Calculated properties

Sn2AsTe (R-3m)
functional: r²SCAN
spin polarisation of the current, negative for the minority spin: 0.00 %
lowest plasma frequency of any direction: 5.75 eV
highest plasma frequency of any direction: 6.52 eV
resistivity times mean free path: 11.3 10⁻¹⁶ Ω m²
resistivity times mean free path, along the best axis: 10.6 10⁻¹⁶ Ω m²
resistivity times mean free path, along the worst axis: 13.2 10⁻¹⁶ Ω m²